Mg6Se5S (C2/m) / DFT (r2SCAN) / total spin moment: 0.00 μB per formula unit
RuCoFe2Sc2 (#12) / DFT (r2SCAN) / total magnetic moment per formula unit: 6.26 μ_B
V5B10C2 (Amm2) / DFT (r2SCAN) / net magnetic moment: 0.00 μB per formula unit
RaCO3 (radium carbonate) (#186) / DFT (r2SCAN) / total spin moment: 0.00 μB/formula unit
MoSnO4 (#109) / hybrid DFT (HSE06) (remark: not the ground state) / net magnetic moment: 2.00 μB per formula unit
Li2YbGeTe4 (I-42m) / r2SCAN+rVV10 (remark: the magnetic order is undecided) / M_tot: 0.09 μB per formula unit
Mg3Sc9O2 (#164) / DFT (r2SCAN) (remark: the magnetic order is undecided) / magnetic moment: 0.58 μB per formula unit
PdCaLi (#62) / DFT-PBEsol / magnetic moment: 0.00 μB/formula unit
NaTiO(BO3) (P-6c2) / DFT (r2SCAN) / net moment: 0.00 μB/formula unit
Ta2SnNiO8 (#12) / DFT-PBE (remark: another spin order may be lower) / total spin moment: 2.00 μB/formula unit
AlNiAg2O4 (#10) / DFT (r2SCAN) (remark: the magnetic order is undecided) / magnetic moment per formula unit: 1.00 μB
CrNi6Rh2 (C2/m) / DFT (r2SCAN) / M_tot: 2.57 μB per formula unit
SnInTlTe4 (#82) / r2SCAN+rVV10 / total spin moment: 0.00 μB/formula unit
TaPd5Te (P4/mmm) / DFT-PBEsol / total spin moment: 0.00 μB/formula unit
Pb4MnSe2Te3 (I4mm) / TASK (remark: not the ground state) / total spin moment: 5.00 μB per formula unit
Nb2MgN4 (#63) / DFT (r2SCAN) / magnetic moment per formula unit: 0.00 μB